r²SCAN predicts that Sr₂Mg₂Zn₃ (No. 12) has a spectral extent of optical hyperbolicity of 0.00 eV and an average imaginary part of the interband relative permittivity (800–2500 nm) of 43.